First-principles data

| compound | symmetry | theory | result |
|---|---|---|---|
| Cu2HgI4 (copper mercury iodide) | P-42m | r2SCAN | unit cell volume (7 atoms) 235.3 Å³; volume per atom 33.62 Å³ |
| InGa2AlSb2As2 | Amm2 | HSE06 | unit cell volume 436.2 Å³; number of formula units Z 2; volume per atom 27.26 Å³ |
| Ni16Pt15AuGe7Si24B | P1 | r2SCAN | unit cell volume (Z = 1) 883.2 Å³ |
| Ag2Se | Cmcm | PBEsol | unit cell volume (12 atoms) 260.1 Å³ |